formula & space group & functional & result \\
\hline
Tl$_2$S & P6$_3$/mmc & r2SCAN+rVV10, harmonic & lowest optical phonon at Γ (negative if imaginary) by r2SCAN 17 cm⁻¹; highest phonon at Γ without the LO shift by r2SCAN 253 cm⁻¹; lowest phonon among the waves that double the cell (negative if imaginary) by r2SCAN -29 cm⁻¹; most imaginary phonon (negative, or 0 if there is none) by r2SCAN -29 cm⁻¹; top of the phonon spectrum by r2SCAN 257 cm⁻¹ \\
Zr$_6$CO$_2$ & P$\bar{3}$1m & r2SCAN, harmonic & lowest optical phonon at Γ (negative if imaginary) by r2SCAN 115 cm⁻¹; highest phonon at Γ without the LO shift by r2SCAN 537 cm⁻¹; lowest phonon among the waves that double the cell (negative if imaginary) by r2SCAN 80 cm⁻¹; most imaginary phonon (negative, or 0 if there is none) by r2SCAN 0 cm⁻¹; top of the phonon spectrum by r2SCAN 538 cm⁻¹; mean phonon frequency by r2SCAN 246 cm⁻¹ \\
Rb$_3$Mn$_2$Br$_7$ & I4/mmm & harmonic phonons (r2SCAN, with PBEsol+U's Born charges) & lowest optical phonon at Γ (negative if imaginary) by r2SCAN 28 cm⁻¹; highest phonon at Γ without the LO shift by r2SCAN 186 cm⁻¹; lowest phonon among the waves that double the cell (negative if imaginary) by r2SCAN 4 cm⁻¹; most imaginary phonon (negative, or 0 if there is none) by r2SCAN 0 cm⁻¹; top of the phonon spectrum by r2SCAN 195 cm⁻¹; mean phonon frequency by r2SCAN 85 cm⁻¹ \\
Ba$_2$SrTeO$_6$ & R$\bar{3}$ & r2SCAN, harmonic & lowest optical phonon at Γ (negative if imaginary) by r2SCAN 35 cm⁻¹; highest phonon at Γ without the LO shift by r2SCAN 727 cm⁻¹; lowest phonon among the waves that double the cell (negative if imaginary) by r2SCAN 52 cm⁻¹; most imaginary phonon (negative, or 0 if there is none) by r2SCAN 0 cm⁻¹; top of the phonon spectrum by r2SCAN 727 cm⁻¹; mean phonon frequency by r2SCAN 296 cm⁻¹ \\